First-principles data

compound & symmetry & system & method & result \\
\hline
VSBr & P21/m & (001) surface & r2SCAN+rVV10 & surface ionization energy 5.82 eV \\
cesium rubidium yttrium fluoride Cs2RbYF6 & Fm-3m, cubic & (210) face, F-terminated, with RbYF2 beneath, from the bulk band edges & r²SCAN & surface ionization energy 7.59 eV \\
InAl4N5 & I-4 & (120) surface & r²SCAN & surface ionization energy 5.57 eV \\
barium strontium oxide BaSr3O4 & Pm-3m, cubic & (110) face, terminated by a half layer of Sr2O2, with BaSrO2 beneath, from the bulk band edges & r²SCAN & surface ionization energy 3.23 eV \\
Rb2Li2HfTe4 & C222 & (010) surface & r2SCAN+rVV10 & surface ionization energy 3.20 eV \\
GeSnSr2Te4(001) surface & P2/m, monoclinic & terminated by a half layer of SnGe, with 2 Te beneath, from the bulk band edges & r2SCAN+rVV10 & surface ionization energy 4.74 eV \\
cesium hexafluoroaurate (CsAuF6) & R-3, rhombohedral & (11-20) face, 11.9 Å slab & HSE & surface ionization energy 10.36 eV \\
rubidium iodate (RbIO3) & Pmn21, orthorhombic & (110) face, 10.9 Å slab & rSCAN & surface ionization energy 6.03 eV \\
tin molybdenum sulfide SnMoS4 & - & free-standing 2D crystal & r²SCAN & ionization energy 5.96 eV \\
Ag2BeS4Si(010) surface & Pc, monoclinic & - & r2SCAN+rVV10 & surface ionization energy 6.22 eV \\
C6H6CuN5(011) surface & Pmmn, orthorhombic & terminated by 3 H (out of CuH5), with C, N (out of C2NH), C, C2H (out of C2NH), 2 N, N, a half layer of C, CuH2 (out of CuH5) and C beneath, from the bulk band edges & r2SCAN+rVV10 & surface ionization energy 3.90 eV \\
zirconium tetrachloride (ZrCl4) & P2/c, monoclinic & (100) face & r2SCAN+rVV10 & surface ionization energy 8.29 eV \\